[r2SCAN+rVV10] Rb2PbSnPo4 (I-42m): formation energy per atom = -0.6 eV/atom